Simulation summary

Within r²SCAN with HSE06 band edges, Se on Ga's site in GaPSeS3 in P1 (in the growth that favours it most) is found to have an E_form at the VBM (q = +3) of 1.10 eV, an E_form at the VBM (q = +2) of 0.94 eV, an E_form at the VBM (q = +1) of 0.80 eV, an E_form at the VBM (q = 0) of 1.79 eV and an E_form at the VBM (q = -1) of 3.30 eV.
Within r²SCAN, NaRa3RuO6 in R-3c is found to have an E above hull of 0.0 meV per atom, a cohesive energy of 4.85 eV/atom, a ρ of 7.92 g/cm3 and a ΔHf (incl. SOC) of -2.236 eV/atom.
Within HSE06+D3, Ar in Fm-3m (at 4 GPa) is found to have an atomic volume of 27.4 Å^3/atom.
Within MACE-MPA-0 (machine-learned potential), Co6Rh in C2/m (remark: without LO-TO splitting) is found to have a highest-frequency Γ mode without LO–TO splitting of 232 cm⁻¹.
Within r²SCAN, TiNiAl2 in P4/mmm is found to have a perceptual lightness L* of 76, a color coordinate a* of 3, a CIELAB b* of 3 and a chroma in the CIE L*a*b* colour space of 4.
Within HSE06 with spin–orbit coupling, LaPdScSe3 in P21/m is found to have an undoped Seebeck coefficient along the third-best conducting direction at 300 K of 110 μV/K, an undoped Seebeck coefficient along the third-best conducting direction at 600 K of 6 μV/K and an undoped Seebeck coefficient along the third-best conducting direction at 900 K of -27 μV/K.
Y3RhPt2ZnIn2 in Amm2 was studied in r²SCAN, where its single-crystal elastic constant C11 equals 125 GPa, its single-crystal elastic constant C12 equals 88.2 GPa, its single-crystal elastic constant C13 equals 98.8 GPa, its single-crystal elastic constant C22 equals 163 GPa, its single-crystal elastic constant C23 equals 81.9 GPa and its single-crystal elastic constant C33 equals 148 GPa.
Within r²SCAN+U, BaSr2VF8 in P2/m is found to have a Bader volume averaged over Ba sites of 23.5 Å³, a Bader volume averaged over Sr sites of 16.6 Å³, a Bader volume averaged over V sites of 11.4 Å³ and a Bader volume averaged over F sites of 15.2 Å³.
Rb5AuBr4 in I4/mmm was studied in r²SCAN+rVV10, where its number of electrons in occupied 4p states per Rb atom equals 6.0, its rubidium 4p band centre (filled states only, valence band top at zero) equals -9.77 eV, its number of electrons in occupied 5d states per Au atom equals 10, its gold 5d band centre (filled states only, valence band top at zero) equals -1.11 eV, its number of electrons in occupied 4p states per Br atom equals 5.8 and its bromine 4p band centre (filled states only, valence band top at zero) equals -1.45 eV.
monolayer SnS contacted by Sb(01-12) was studied in r²SCAN+rVV10, where its unrelaxed separation energy per unit area equals 0.424 J/m², its vertical separation dz at the interface equals 3.32 Å, its work function Φ of the contact equals 4.23 eV and its vacuum level change (sheet-covered minus bare surface) equals -0.138 eV.
Rb2LiFeMo3O12 in Pnma was studied in r²SCAN+U, where its E above hull equals 1 meV per atom and its ρ equals 3.90 g/cm3.
Ca4Ni in Pm-3m was studied in r²SCAN, where its Bader volume averaged over Ca sites equals 27.2 Å³ and its Bader volume averaged over Ni sites equals 64.4 Å³.
Within r²SCAN+rVV10, the (110) face of TlBi3Te2I6 in C2 is found to have a surface energy σ of 0.21 J/m².
ZrTeSe4 in P2/m was studied in r²SCAN+rVV10, where its single-crystal elastic constant C11 equals 31.1 GPa, its single-crystal elastic constant C12 equals 11.7 GPa, its single-crystal elastic constant C13 equals 12.0 GPa, its single-crystal elastic constant C22 equals 103 GPa, its single-crystal elastic constant C23 equals 23.7 GPa and its single-crystal elastic constant C33 equals 108 GPa.
Within r²SCAN with spin–orbit coupling, Sc2Co3Cu in R-3m is found to have a local orbital moment on Sc for spin quantisation along the c axis of -0.004 μ_B, a local orbital moment on Co for spin quantisation along the c axis of 0.062 μ_B and an orbital contribution to the Co magnetic moment with spins oriented along the a axis of 0.059 μ_B.
Within r²SCAN, Hf4NiC2 in Cmcm is found to have a perceptual lightness L* of 73, a color coordinate a* of -1, a CIELAB b* of 7 and a chroma in the CIE L*a*b* colour space of 7.
Within HSE06, Co3NiFe4 in Im-3m is found to have a softest optical mode frequency at q = 0 (negative if unstable) of 171.6 cm⁻¹.
BaPt4Al6 in P-6m2 was studied in r²SCAN, where its single-crystal elastic constant C11 equals 206 GPa, its single-crystal elastic constant C12 equals 92.8 GPa, its single-crystal elastic constant C13 equals 101 GPa, its single-crystal elastic constant C33 equals 204 GPa and its single-crystal elastic constant C44 equals 61.0 GPa.
Within HSE06, CaH2 in P4/nmm is found to have an arithmetic mean of the Voigt and Reuss shear moduli of 32.09 GPa, a Hill Young's modulus EH of 77.66 GPa, a Poisson's ratio (Voigt–Reuss–Hill average) of 0.210, a speed of sound (longitudinal, polycrystalline) of 6.761 km s⁻¹, a polycrystalline transverse sound velocity of 4.097 km s⁻¹ and a Debye temperature (elastic) of 585.8 K.
Within WC, Si on the P site in LaCrP2O8 in P-3 (substitution level 1/6) (remark: doubtful: it includes the strain energy of another functional's geometry) is found to have a substitution energy E_sub of -0.04 eV.
Within r²SCAN, Ca2EuIrO6 in R-3 is found to have a D(EF) of 0.35 per eV per atom.
La12SnGe5 in Immm was studied in r²SCAN, where its atomic volume equals 31.2 Å^3/atom.
Within r²SCAN, ScHf4In in Cmmm is found to have a μ_Sc of 0.15 μ_B.
Within r²SCAN, Zr2Co3Sn2 in Pn-3m is found to have a shear modulus G of 76 GPa and an elastic modulus (E) of 193 GPa.
Sr2PdZn2 in C2/m was studied in r²SCAN, where its E_f equals -0.42 eV/atom.
MoNiIr in Imm2 was studied in r²SCAN, where its Ni-site Vzz equals 1.03 ×10²¹ V/m² and its asymmetry parameter of the electric field gradient at Ni equals 0.64.
LaRuAsF in P4/nmm was studied in r²SCAN, where its ħω_p equals 2.34 eV, its RMS Fermi velocity equals 2.45 ×10⁵ m/s, its ρλ equals 24.6 ×10⁻¹⁶ Ω m², its smallest principal plasma frequency equals 1.19 eV, its largest intraband plasma frequency equals 2.74 eV and its ρλ along the most favorable axis equals 18.7 ×10⁻¹⁶ Ω m².
Hf2Au2Zn15 in R-3m was studied in r²SCAN, where its PDOS(EF) of hafnium 5d orbitals per eV per atom of Hf equals 0.89, its PDOS(EF) of gold 5d orbitals per eV per atom of Au equals 0.050 and its PDOS(EF) of zinc 3d orbitals per eV per atom of Zn equals 0.006.
SrZn2O3 in Immm was studied in MS1, where its electron effective mass m* equals 0.28 mₑ.
Within r²SCAN, Sr3Ir2Zn4 in C2/m is found to have a D(EF) of 0.43 per eV per atom.
Ta3Au2 in I4/mmm was studied in r²SCAN, where its bulk modulus K equals 211 GPa.
Within r²SCAN, Ta2Mn in Cmcm is found to have a Bader partial charge averaged over Ta sites of 0.37 e and a Bader partial charge averaged over Mn sites of -0.73 e.